{"formula": "orthorhombic Cr6AlSi2B6", "sg": "Cmmm, orthorhombic", "xc": "PBEsol", "shear modulus [GPa]": 171, "Young's modulus [GPa]": 424}
{"formula": "triclinic Ba2Cu2VF12 (barium copper vanadium fluoride)", "sg": "P-1, triclinic", "xc": "r2SCAN+U", "shear modulus [GPa]": 22.8, "Young's modulus [GPa]": 60.2, "Poisson ratio": 0.32, "density [g/cm³]": 4.93, "hydrostatic bulk modulus [GPa]": 53.7, "universal anisotropy index": 1.1}
{"formula": "monoclinic CuHg2InSe4 (copper mercury indium selenide)", "sg": "Cm, monoclinic", "xc": "r2SCAN+rVV10", "shear modulus [GPa]": 16.3, "Young's modulus [GPa]": 44.5, "Poisson ratio": 0.36, "density [g/cm³]": 7.03, "hydrostatic bulk modulus [GPa]": 53.5, "universal anisotropy index": 0.32}
{"formula": "LaNi4Bi12", "sg": "Im-3", "xc": "r2SCAN+rVV10", "shear modulus [GPa]": 21.5, "Young's modulus [GPa]": 58.6, "Poisson ratio": 0.36, "density [g/cm³]": 10.7, "hydrostatic bulk modulus [GPa]": 71.9, "universal anisotropy index": 0.71}
{"formula": "tetragonal Ni6GeSi", "sg": "P4/mmm, tetragonal", "xc": "r2SCAN", "shear modulus [GPa]": 108, "Young's modulus [GPa]": 279}
{"formula": "monoclinic Zn2TeF8", "sg": "C2/m, monoclinic", "xc": "r2SCAN", "shear modulus [GPa]": 22.8, "Young's modulus [GPa]": 61.8, "Poisson ratio": 0.35, "density [g/cm³]": 4.73, "hydrostatic bulk modulus [GPa]": 67.9, "universal anisotropy index": 1.9}
{"formula": "monoclinic RbIn3S5 (rubidium indium sulfide)", "sg": "P2/m, monoclinic", "xc": "r2SCAN+rVV10", "shear modulus [GPa]": 20.0, "Young's modulus [GPa]": 52.0, "Poisson ratio": 0.30, "density [g/cm³]": 4.44, "hydrostatic bulk modulus [GPa]": 42.4, "universal anisotropy index": 1.5}
{"formula": "tetragonal Sr2Cu6P5 (strontium copper phosphide)", "sg": "I4/mmm, tetragonal", "xc": "r2SCAN", "shear modulus [GPa]": 56.5, "Young's modulus [GPa]": 142, "Poisson ratio": 0.26, "density [g/cm³]": 5.75, "hydrostatic bulk modulus [GPa]": 99.1, "universal anisotropy index": 0.20}
{"formula": "Sr2Ir4ZnSb3", "sg": "P-4m2", "xc": "r2SCAN", "shear modulus [GPa]": 37.2, "Young's modulus [GPa]": 101, "Poisson ratio": 0.36, "density [g/cm³]": 10.8, "hydrostatic bulk modulus [GPa]": 124, "universal anisotropy index": 0.35}
{"formula": "tetragonal intermetallic V2Mn3", "sg": "I4/mmm, tetragonal", "xc": "r2SCAN", "shear modulus [GPa]": 79.9, "Young's modulus [GPa]": 188, "Poisson ratio": 0.18, "density [g/cm³]": 6.45, "hydrostatic bulk modulus [GPa]": 96.5, "universal anisotropy index": 0.12}
{"formula": "hexagonal gadolinium(III) chloride", "xc": "r2SCAN", "shear modulus [GPa]": 20.0, "Young's modulus [GPa]": 51.1, "Poisson ratio": 0.28, "density [g/cm³]": 4.46, "hydrostatic bulk modulus [GPa]": 34.4, "universal anisotropy index": 1.7, "observed": "density = 4.52 g/cm³ (hexagonal, 273 K)"}
{"formula": "orthorhombic Ti2RuO6 (titanium ruthenium oxide)", "sg": "Pmn2_1, orthorhombic", "xc": "r2SCAN+U", "shear modulus [GPa]": 111, "Young's modulus [GPa]": 290}
{"formula": "Ca5In4Al", "sg": "P4/mmm", "xc": "r2SCAN", "shear modulus [GPa]": 23.5, "Young's modulus [GPa]": 58.4, "Poisson ratio": 0.24, "density [g/cm³]": 4.11, "hydrostatic bulk modulus [GPa]": 38.1, "universal anisotropy index": 3.2}
{"formula": "WRh", "sg": "P4/mmm", "xc": "r2SCAN", "shear modulus [GPa]": 168, "Young's modulus [GPa]": 429, "Poisson ratio": 0.28, "density [g/cm³]": 16.3, "hydrostatic bulk modulus [GPa]": 318, "universal anisotropy index": 1.1}
{"formula": "trigonal Co2Ga4O9 (cobalt gallium oxide)", "sg": "P-3c1, trigonal", "xc": "r2SCAN+U", "shear modulus [GPa]": 117, "Young's modulus [GPa]": 304}
{"formula": "Ca6PdZn5", "sg": "Cmmm", "xc": "r2SCAN", "shear modulus [GPa]": 21.5, "Young's modulus [GPa]": 54.6, "Poisson ratio": 0.27, "density [g/cm³]": 3.91, "hydrostatic bulk modulus [GPa]": 39.7, "universal anisotropy index": 0.39}